Simulation summary

CrLiSi2O6 in C2/c; the RPA on the spins' coupling (on r²SCAN+U's orbitals) (remark: too small to rank the orders); RPA ferromagnetic stabilization energy: -2 meV per magnetic atom